{"compound": "YB6", "space_group": "Pm-3m", "system": "(111) surface, 7.0 Å film", "method": "LDA", "surface energy σ [J m⁻²]": 1.70}
{"compound": "lanthanum hexaboride(110) surface", "space_group": "Pm-3m", "system": "thickness t = 5.9 Å", "method": "PET-MAD-S 1.6 (machine-learned potential)", "surface energy σ [J m⁻²]": 2.80}
{"compound": "Zn2CaSb2(10-11) surface", "space_group": "P-3m1", "system": "thickness t = 3.5 Å", "method": "PBE", "surface energy σ [J m⁻²]": 0.37}
{"compound": "monoclinic CoSb2", "space_group": "P21/c", "system": "(001) surface, 8.6 Å film", "method": "MACE-MPA-0 (machine-learned potential)", "remark": "doubtful", "surface energy σ [J m⁻²]": 0.79}
{"compound": "Re2VTi(100) surface", "space_group": "Fm-3m", "method": "r2SCAN+rVV10", "surface energy σ [J m⁻²]": 3.93}
{"compound": "ordered Hf0.5Ti0.5Si2(010) surface", "space_group": "Amm2", "system": "thickness t = 3.6 Å", "method": "PBEsol", "surface energy σ [J m⁻²]": 2.25}
{"compound": "Al2InP2As(100) surface", "space_group": "Imm2", "system": "thickness t = 4.0 Å", "method": "PET-OMat-S (machine-learned potential)", "surface energy σ [J m⁻²]": 0.57}
{"compound": "Ba3Ir2Ga", "space_group": "P63/mmc", "system": "(10-10) surface", "method": "r2SCAN", "surface energy σ [J m⁻²]": 0.54}
{"compound": "sinoite (disilicon dinitride oxide)", "system": "(010) face, thickness t = 5.5 Å", "method": "PBEsol", "surface energy σ [J m⁻²]": 2.17}
{"compound": "Ga3Ni2(0001) surface", "space_group": "P-3m1", "system": "NSP calculation", "method": "r2SCAN", "surface energy σ [J m⁻²]": 1.61}
{"compound": "Heusler SnPd2Lu(110) surface", "method": "r2SCAN", "surface energy σ [J m⁻²]": 1.16}
{"compound": "SnGeO4", "space_group": "Cmmm", "system": "(010) surface, 9.8 Å film", "method": "WC", "remark": "doubtful: it includes the strain energy of another functional's geometry", "surface energy σ [J m⁻²]": 1.26}
{"compound": "LiMgHf2Sb2", "space_group": "P-4m2", "system": "(001) surface, another cut", "method": "PBE", "surface energy σ [J m⁻²]": 0.62}
{"compound": "Mg4Ca3Ge4(110) surface", "space_group": "Immm", "method": "r2SCAN", "surface energy σ [J m⁻²]": 0.82}
{"compound": "GaIn2As3(11-20) surface", "space_group": "P3m1", "system": "thickness t = 4.3 Å", "method": "r2SCAN+D3(BJ)", "remark": "doubtful: it includes the strain energy of another functional's geometry", "surface energy σ [J m⁻²]": 0.57}
{"compound": "AlTiNi2(0001) surface", "space_group": "P63/mmc", "system": "NSP calculation", "method": "r2SCAN", "surface energy σ [J m⁻²]": 2.13}
{"compound": "Ti4La4SrO15(10-10) surface", "space_group": "P3c1", "method": "r2SCAN", "surface energy σ [J m⁻²]": 1.32}
{"compound": "Ni2Cu3", "space_group": "C2/m", "system": "(100) surface, 7.2 Å film", "method": "LDA", "remark": "doubtful: it includes the strain energy of another functional's geometry", "surface energy σ [J m⁻²]": 2.58}
{"compound": "Re5W3Ta8Se2(001) surface", "space_group": "P4mm", "method": "r2SCAN+rVV10", "surface energy σ [J m⁻²]": 0.31}
{"compound": "B2 RuAl", "space_group": "Pm-3m", "system": "(210) surface", "method": "r2SCAN", "surface energy σ [J m⁻²]": 2.69}
{"compound": "MoNbN2(11-20) surface", "space_group": "P-6m2", "system": "thickness t = 4.3 Å", "method": "r2SCAN", "surface energy σ [J m⁻²]": 2.57}
{"compound": "Cd3ZnSSe3", "space_group": "Cm", "system": "(010) surface, 10.4 Å film", "method": "PBEsol", "surface energy σ [J m⁻²]": 0.28}
{"compound": "hcp Re", "space_group": "P63/mmc", "system": "(11-20) surface, 6.9 Å film", "method": "PBE", "surface energy σ [J m⁻²]": 3.21}
{"compound": "InScNBi(11-20) surface", "space_group": "P3m1", "system": "thickness t = 3.6 Å", "method": "CHGNet 0.3.0 (machine-learned potential)", "remark": "doubtful: the cells may differ in a second way, such as a distortion that only some of them made, so their differences needn't come from the stated change", "surface energy σ [J m⁻²]": 0.02}
{"compound": "IrB", "space_group": "P63/mmc", "system": "(10-11) surface, another cut", "method": "r2SCAN", "surface energy σ [J m⁻²]": 2.12}
{"compound": "PtNiSi2", "space_group": "Pmc21", "system": "(010) surface, 5.8 Å film", "method": "PBEsol", "surface energy σ [J m⁻²]": 2.29}
{"compound": "CGeSi4(100) surface", "space_group": "Imm2", "system": "thickness t = 5.4 Å", "method": "PET-OMAD-S (machine-learned potential)", "surface energy σ [J m⁻²]": 1.28}
{"compound": "rutile chromium dioxide(001) surface", "space_group": "P42/mnm", "system": "thickness t = 7.2 Å", "method": "PBEsol", "surface energy σ [J m⁻²]": 1.79}
{"compound": "CoRuV2Ge2(100) surface", "space_group": "Pmn21", "system": "thickness t = 5.7 Å", "method": "r2SCAN", "surface energy σ [J m⁻²]": 1.97}
{"compound": "NbP", "space_group": "I41md", "system": "(110) surface, 7.1 Å film", "method": "MS2", "remark": "doubtful: it includes the strain energy of another functional's geometry", "surface energy σ [J m⁻²]": 2.38}
{"compound": "Sn7Th10(10-11) surface", "space_group": "P-31m", "method": "PBE", "surface energy σ [J m⁻²]": 1.11}
{"compound": "InBaGeH(0001) surface", "space_group": "P-3m1", "method": "r2SCAN+rVV10", "surface energy σ [J m⁻²]": 0.72}